Simulation summary

- Cu2ZnSiSSe3 in Cm, -0.8% biaxial strain in the (001) plane: DFT-LDA theoretical energy band gap 0.6 eV
- Ni0.75Fe0.25CO3 in R-3c, statistically disordered mixed crystal: HSE06 hybrid DFT theoretical energy band gap 3.4 eV
- Ag2CrS2F in P-3m1, spins parallel: HSE06 hybrid DFT theoretical energy band gap 1.5 eV
- LaYIr2Zn in Pmmn, at 6 GPa: BEEF-vdW theoretical energy band gap 0.0 eV
- monoammonium arsenate in I-42d: r2SCAN0 theoretical energy band gap 7.6 eV
- C2H6IAs in Pbca: DD-PBE0+SOC theoretical energy band gap 4.9 eV
- Ga4Al3 in P6_3/m: r2SCAN meta-GGA theoretical energy band gap 0.0 eV
- InAl3PSb3 in Pmm2: HSE06 hybrid DFT theoretical energy band gap 1.1 eV
- ThPtPb in F-43m: HSE06 hybrid DFT theoretical energy band gap 0.5 eV
- Na3OsO4 in P2/c: HSE06 hybrid DFT theoretical energy band gap 2.8 eV
- Cs3RhF6 in C2/m, +2% uniaxial strain along [010]: optPBE-vdW theoretical energy band gap 2.2 eV
- silver(I) phosphide in Pm-3m: optB88-vdW theoretical energy band gap 1.5 eV
- GaAl2AsBi2 in P3m1: HSE06 hybrid DFT theoretical energy band gap 0.0 eV
- C14H21BrO3 in P21: HSE06 hybrid DFT theoretical energy band gap 5.8 eV
- Mn2RhS6 in C2/m: HSE06 hybrid DFT theoretical energy band gap 0.0 eV
- KNaSb2Se4 in P1: HSE06 hybrid DFT theoretical energy band gap 1.7 eV